When hexagonal ErMn6Sn6 (P6/mmm) is calculated with r²SCAN, the largest spin moment within a sphere without 4f moments is 3.63 μB and the best other order less best altermagnet is -85 meV per magnetic atom.
When Tb2Mn12P7 (P-6) is calculated with r²SCAN, the largest spin moment within a sphere without 4f moments is 3.74 μB.